Task: estimate the r2SCAN meta-GGA result for Ga_Si at the ZrSi(001)/Si(111) interface (0.49×10¹⁴ per cm²) (remark: an idealized interface; this method failed its lab check).
Answer: change in electron barrier height upon doping 0.10 eV